Simulation summary

formula & space group & functional & result \\
\hline
intermetallic Fe2Co3Ni3 & P4mm & LAK & volume of the unit cell (8 atoms) 92.80 Å³; volume per atom 11.60 Å³ \\
NbRh & P4/mmm & DFT (r2SCAN) & unit cell volume (Z = 1) 31.26 Å³; volume per atom 15.63 Å³ \\